First-principles data

Cu2BaO4 in Fmmm, no. 69, (012) facet; r2SCAN+rVV10; VBM depth below vacuum: 5.3 eV
AlZn2O2N in Cmc21, no. 36, (100) facet, ZnO-terminated, with AlN beneath, from the bulk band edges; HSE06 hybrid DFT; VBM depth below vacuum: 6.5 eV
InSbSe3 in Pnma, no. 62, (103) facet, terminated by half a plane of Se, with Se, In, Sb, Se, Sb, InSe, half a plane of Se and Se beneath, from the bulk band edges; r2SCAN+rVV10; VBM depth below vacuum: 5.9 eV
half-Heusler CoTiSb in F-43m, no. 216, (111) facet, Sb-terminated, with Co beneath, from the bulk band edges; HSE06 hybrid DFT; VBM depth below vacuum: 5.1 eV
CdHgMg2Se4 in I-42m, no. 121, (110) facet, Mg2Se2-terminated, with HgCdSe2 beneath, from the bulk band edges; HSE06 hybrid DFT; VBM depth below vacuum: 6.3 eV
HgPb2O2Cl2 in C2/m, no. 12, (110) facet, film 7.3 angstroms in thickness; DFT-LDA; VBM depth below vacuum: 6.7 eV
monoclinic WCoSr2O6, (001) facet, terminated by 2 O, with CoW beneath, from the bulk band edges; HSE06 hybrid DFT; VBM depth below vacuum: 6.3 eV
GaInAg2Se4 in I-4, no. 82, (101) facet, Se-terminated, with Ga, Se and In beneath, from the bulk band edges; r2SCAN+rVV10; VBM depth below vacuum: 5.7 eV
SnInCuSe4 in Imma, no. 74, (110) facet; r2SCAN meta-GGA; VBM depth below vacuum: 5.5 eV
Pb3O3H2I2 in C2/m, no. 12, (100) facet, I-terminated, with Pb beneath, from the bulk band edges; r2SCAN meta-GGA; VBM depth below vacuum: 6.2 eV
CH3NH3AsO2·H2O in P21, no. 4, (101) facet, terminated by H (out of HN), with O, half a plane of H, 2 H, O, 2 H, HN and C beneath, from the bulk band edges; HSE06 hybrid DFT; VBM depth below vacuum: 5.2 eV
Sb6S4Te5, isolated sheet; DFT-LDA (remark: doubtful); VBM depth below vacuum: 5.3 eV